When Cu2CdO4 (space group I41/a) is calculated with r²SCAN+U, the κph,a (300 K, r2SCAN+U BTE) is 8.50 W m-1 K-1, the b-axis κL at 300 K from the phonon BTE with r2SCAN+U is 8.50 W m-1 K-1, the r²SCAN+U Boltzmann transport lattice thermal conductivity κ_lat along [001] at 300 K is 10.73 W m-1 K-1, the largest principal value of the r2SCAN+U BTE lattice thermal conductivity tensor at 300 K is 10.73 W m-1 K-1, the MFP above which phonons contribute half of κL at 300 K from the Boltzmann transport equation with r²SCAN+U is 49.3 nm and the r2SCAN+U BTE mean phonon thermal conductivity at 300 K neglecting phonon-isotope scattering is 9.36 W m-1 K-1.